Calculated properties

r2SCAN+rVV10 run on LaSbTe3 in P21 finished: density = 6.55 g/cm³, energy above competing phases = 37 meV/atom, cohesive energy = 3.90 eV/atom, states at Fermi level = 0.16 per eV per atom